Crystal; Space group; Case; Method; Remark; Result
orthorhombic Zr2NbNi2; Immm, no. 71; -; PBEsol; -; "density 7.767 g/cm³; mean distance to the nearest neighbour 2.542 Å; lattice constant a 3.935 Å; lattice constant b 5.132 Å; lattice constant c 8.316 Å; mean distance from the Ni site to its 3 nearest neighbours 2.385 Å"
orthorhombic ScNiRu; Imma, no. 74; -; r2SCAN; -; "density 7.66 g/cm³; energy above competing phases 0 meV/atom; cohesive energy 5.44 eV/atom; states at Fermi level 0.81 per eV per atom"
orthorhombic Ba2Au3Sn; Pmm2, no. 25; -; r2SCAN; -; "field gradient Vzz (Sn) 16.2 ×10²¹ V/m²; field gradient's asymmetry (Sn) 0.35"
RbCO2N4; C2/c; -; r2SCAN; -; "energy above hull 682 meV/atom; cohesive energy 4.32 eV/atom; density 2.71 g/cm³"
tetragonal V8Rh; I4/mmm, no. 139; uniaxial strain ε = -1.2% along [001]; PET-OMat-S (machine-learned potential); without LO-TO splitting; top optical phonon 316 cm-1
monoclinic Sn2ZnN; C2/m, no. 12; -; PET-MAD-S 1.6 (machine-learned potential); -; energy of formation 0.5 eV/atom
amorphous TiO (atomic ratio Ti:O = 33.3:66.7); -; substitutional W impurity at the Ti site, average over sites; HSE06; "this method failed its lab check; a learned potential made the glass"; "transition level above valence band (+2/+1) 3.41 eV; transition level below conduction band (+2/+1) 0.83 eV; transition level above valence band (+1/0) 3.66 eV; transition level below conduction band (+1/0) 0.59 eV; transition level above valence band (+2/0) 3.53 eV; transition level below conduction band (+2/0) 0.71 eV"
SrCa3Li2; P4mm; on the lattice of SrCa3Zn2; PBEsol; -; "density of states within about 0.2 eV of the Fermi level 1.038 states/eV per atom; Drude plasma energy (mean over directions) 3.572 eV; Drude plasma energy (in the basal plane) 3.529 eV; Drude plasma energy (along c) 3.657 eV; resistivity times mean free path, ρλ (mean over directions) 17.62 10⁻¹⁶ Ω m²; resistivity times mean free path, ρλ (in the basal plane) 17.99 10⁻¹⁶ Ω m²"
orthorhombic Ga4NP3; Pmm2, no. 25; substitutional Si impurity at the P site (site 1 of 2), 1-in-12 replacement; PBEsol; -; density of states within about 0.4 eV of the Fermi level 0.142 states/eV per atom
monoclinic Na4GeSe4·14H2O; C2, no. 5; -; r²SCAN+rVV10; -; "hole mass (at 21° from the normal to the ab plane) 17 m_e; hole mass (at 5° from [10−1]) 31 m_e"
orthorhombic ZnCr2PaO8; F222, no. 22; -; HSE06; -; sizes of the largest moments within atomic spheres (Cr) 1.49 μB
monoclinic Fe3(PO4)2·4H2O; P2_1/c, no. 14; -; r²SCAN+U; -; "elastic constant (C11) 104 GPa; elastic constant (C12) 56.4 GPa; elastic constant (C13) 45.8 GPa; elastic constant (C22) 106 GPa; elastic constant (C23) 55.9 GPa; elastic constant (C33) 149 GPa"
monoclinic Ba2HOAt; C2/m, no. 12; T = 300 K; r²SCAN+rVV10; -; "lattice thermal conductivity within one 100 nm grain (a) 0.81 W/(m K); lattice thermal conductivity within one 100 nm grain (b) 1.9 W/(m K); lattice thermal conductivity within one 100 nm grain (c) 0.72 W/(m K)"
orthorhombic SrCaAg3; Cmcm, no. 63; substitutional Na impurity at the Ca site, 1-in-6 replacement; PET-OMat-S (machine-learned potential); -; substitution energy 0.7 eV
rhombohedral MgZn3Ge2O8; R-3m, no. 166; -; rigid-ion Morse (force field); -; bulk modulus 180 GPa
monoclinic CsTlBeF4; P2_1/m, no. 11; -; r2SCAN; -; "electrons per atom (filled shells, Cs 5p) 5.9; band centre from the valence band top (filled shells, Cs 5p) -5.94 eV; electrons per atom (filled shells, Tl 6s) 1.8; band centre from the valence band top (filled shells, Tl 6s) -1.96 eV; electrons per atom (filled shells, Tl 6p) 0.5; band centre from the valence band top (filled shells, Tl 6p) -3.12 eV"
Rb2CuCl7; I4/mmm; -; r²SCAN+rVV10 shifted to the HSE06 gap; -; "refractive index at long wavelengths 2.34; electronic permittivity 5.50; refractive index at 589 nm 2.84; birefringence at long wavelengths 0.103; birefringence at 589 nm 0.683; onset of direct absorption at 1 per μm 1.73 eV"
rhombohedral boron subarsenide (B6As); R-3m, no. 166; -; HSE06, on the structure from r²SCAN+rVV10; -; electronic permittivity in HSE06 7.13
Sc2CrFe5B2; P4212; -; r2SCAN; -; "field gradient Vzz (Sc) 3.29 ×10²¹ V/m²; field gradient's asymmetry (Sc) 0.74; quadrupole coupling size (Sc) 17.5 MHz; highest NQR line (Sc) 3.53 MHz; field gradient Vzz (Cr) -3.27 ×10²¹ V/m²; field gradient's asymmetry (Cr) 0.00"
Na2CeNp2S6; C2/m; -; r²SCAN+rVV10; -; "energy above hull 56 meV/atom; cohesive energy 5.09 eV/atom; density 5.07 g/cm³; formation energy with spin-orbit coupling -1.893 eV/atom"
tetragonal SrPbCdCl6; P4_2nm, no. 102; -; r²SCAN+rVV10; -; "field gradient Vzz (Sr) 2.20 ×10²¹ V/m²; field gradient's asymmetry (Sr) 0.55; quadrupole coupling size (Sr) 16.2 MHz; highest NQR line (Sr) 2.63 MHz; field gradient Vzz (Pb) 5.20 ×10²¹ V/m²; field gradient's asymmetry (Pb) 0.79"
rhombohedral Pb2HfSnO6; R3, no. 146; (01-12) surface; r2SCAN; -; surface energy 1.1 J/m2
Cs2Te2O5; Pbca; -; r²SCAN shifted to the HSE06 gap; -; "onset of direct absorption at 1 per μm 3.83 eV; calculated onset above band gap 0.00 eV; onset of direct absorption at 10 per μm 4.03 eV; direct absorption at 589 nm 0.00 per μm; efficiency of an ideal solar cell 0.5 μm thick by direct absorption 0.2 %"
cubic ordered Hf0.125Ti0.875N; Fm-3m, no. 225; -; PBEsol+SOC; -; "resistivity rise at 300 K 0.44 % per K; resistivity at 77 K 1.3 μΩ cm; resistivity of 8nm wire along best of three axes at 300 K 23 μΩ cm; current weighted mean free path at 300 K 3.9 nm; Drude lifetime at 300 K 5.4 fs; electronic thermal conductivity by Wiedemann Franz at 300 K 41 W/(m K)"